{"compound": "PdAuAgIn", "space_group": "I-4m2, #119", "system": "-3.6% biaxial strain in the (100) plane", "method": "TM", "average DOS within approximately ±0.2 eV of the Fermi level [states/eV per atom]": 0.356, "average electron speed at the Fermi level [10⁵ m/s]": 9.797, "E(ε) − E(0) [meV atom⁻¹]": 19.97, "average of the two in-plane principal stresses (tension taken as positive) [GPa]": -6.221}
{"compound": "Mg2La2Ag3AuAl2", "space_group": "C2, #5", "method": "BLYP", "average DOS within approximately ±0.2 eV of the Fermi level [states/eV per atom]": 0.781}
{"compound": "Ni5GaP", "space_group": "P4/mmm, #123", "system": "+2% biaxial strain in the (100) plane", "method": "r²SCAN", "average DOS within approximately ±0.2 eV of the Fermi level [states/eV per atom]": 0.184, "E(ε) − E(0) [meV atom⁻¹]": 8.322, "average of the two in-plane principal stresses (tension taken as positive) [GPa]": 5.578}
{"compound": "Co2RuAl3", "space_group": "P4/mmm, #123", "method": "AM05+SOC", "average DOS within approximately ±0.2 eV of the Fermi level [states/eV per atom]": 0.466}
{"compound": "TaNi2Ga", "space_group": "Fm-3m, #225", "system": "(110) surface plane, 4.2 Å film", "method": "r2SCAN+rVV10", "average DOS within approximately ±0.2 eV of the Fermi level [states/eV per atom]": 0.521}
{"compound": "Pd3TeS3Se2", "space_group": "P3m1, #156", "method": "vdW-DF2", "average DOS within approximately ±0.2 eV of the Fermi level [states/eV per atom]": 0.443}
{"compound": "Ni3Si", "space_group": "Pm-3m", "system": "+4.5% shear strain between [110] and [001]", "method": "optB86b-vdW", "average DOS within approximately ±0.2 eV of the Fermi level [states/eV per atom]": 0.564, "average electron speed at the Fermi level [10⁵ m/s]": 1.496, "E(ε) − E(0) [meV atom⁻¹]": 9.055, "σ_shear [GPa]": 6.080}
{"compound": "In3PAs2", "space_group": "I4/mmm, #139", "method": "PBEsol", "average DOS within approximately ±0.2 eV of the Fermi level [states/eV per atom]": 0.517, "G_VRH [GPa]": 33.58, "polycrystalline Young's modulus (Hill) [GPa]": 87.73, "second-order elastic constant C11 [GPa]": 120.5, "second-order elastic constant C12 [GPa]": 74.14, "second-order elastic constant C13 [GPa]": 32.00}
{"compound": "Ti2CuAl3", "space_group": "R-3m, #166", "system": "+2.25% biaxial strain in the (11-20) plane", "method": "HSE06", "average DOS within approximately ±0.2 eV of the Fermi level [states/eV per atom]": 0.246, "spin polarisation of the electronic states near the Fermi level [%]": -61.69, "maximum local spin moment [Bohr magnetons]": 0.880, "E(ε) − E(0) [meV atom⁻¹]": 12.86, "average of the two in-plane principal stresses (tension taken as positive) [GPa]": 5.774}
{"compound": "Sc3FeGa3Ge2", "space_group": "P-62m", "method": "PBEsol", "average DOS within approximately ±0.2 eV of the Fermi level [states/eV per atom]": 0.366}
{"compound": "La2Rh2AlSi", "space_group": "P4mm, #99", "method": "AM05", "average DOS within approximately ±0.2 eV of the Fermi level [states/eV per atom]": 0.457}
{"compound": "Ta2W3", "space_group": "R-3m, #166", "method": "PBEsol", "average DOS within approximately ±0.2 eV of the Fermi level [states/eV per atom]": 0.501}